1. NaGdCuGe24Si32P5 (P1): DFT (r2SCAN) (remark: the magnetic order is undecided) magnetic moment 7.00 μB/formula unit
2. Rb7Al6Si6 (I4/mmm, tetragonal): r2SCAN+rVV10 magnetic moment 0.00 μB/formula unit